First-principles data

1. BaFeSi3 [I4mm, tetragonal]: DFT-r2SCAN electric field gradient V_zz at Ba 0.41 ×10²¹ V/m², Ba quadrupolar asymmetry parameter η_Q 0.00, Ba quadrupolar coupling magnitude 2.32 MHz, maximum barium nuclear quadrupole resonance (NQR) frequency 1.16 MHz, electric field gradient V_zz at Fe 5.42 ×10²¹ V/m², Fe quadrupolar asymmetry parameter η_Q 0.00
2. amorphous CaMgSi2O6, Ti on Mg's site: DFT-HSE06 (remark: this method missed its lab check; a learned potential made the glass; HSE06 spreads holes too much in silica; only 3 of 6 sites gave a value) standard deviation of the vertical +1 → 0 trap level above the valence band edge, taken over sites 0.16 eV
3. TaNb5Ru6 [Immm, orthorhombic]: DFT-r2SCAN abs. cross section per particle volume (small sphere in water, 400–700 nm) 7.4 μm²/μm³, abs. cross section per particle volume (small sphere in water, 700–1350 nm) 3.1 μm²/μm³
4. NaAuO2 [Cmcm]: r2SCAN+D4 cell volume per atom 14 Å³/atom
5. Mn2Fe2PdNi3 [P4/mmm, tetragonal]: PET-OMat-S (machine-learned potential) cell volume per atom 12 Å³/atom
6. SrFeOsO6 [P312, trigonal]: r2SCAN+U magnetisation μ_0M 0.38 T, DOS spin polarization at E_F -100 %
7. SrCaPb2O6 [Pmc2_1, orthorhombic], on the lattice of SrCaTi2O6: DFT-PBEsol (remark: without LO-TO splitting) highest Γ-point phonon frequency 791 cm^-1
8. LiRhP [P4/nmm]: DFT-r2SCAN electric field gradient V_zz at P -4.20 ×10²¹ V/m², P quadrupolar asymmetry parameter η_Q 0.00
9. ZnGe(SO4)3 [R3c, rhombohedral]: DFT-HSE06 high-frequency relative permittivity 2.59, refraction index 1.61, linear birefringence 0.010, reflectance in the transparent region below the gap 0.054, high-frequency polarizability α_∞ 17.5 Å³ per formula unit
10. Tl2PbHfS4 [C2/c, monoclinic]: r2SCAN+rVV10 effective mass of electrons 0.32 m_e
11. Zn3BeSe4 [P-43m, cubic]: DFT-r2SCAN VBM shift per unit temperature at 300 K excluding lattice expansion 0.17 meV/K, zero-point renormalization of the valence band maximum at fixed lattice parameters 44 meV, phonon-induced shift of the valence band top at T = 300 K in a fixed cell 78 meV
12. Sr2Rh2As2N [C2/m, monoclinic]: DFT-r2SCAN Rh 4d PDOS per atom integrated over occupied states 8.2, Rh 4d-band center vs. E_F (occupied states) -3.37 eV, As 4s PDOS per atom integrated over occupied states 1.7, As 4s-band center vs. E_F (occupied states) -11.76 eV, As 4p PDOS per atom integrated over occupied states 3.9, As 4p-band center vs. E_F (occupied states) -3.74 eV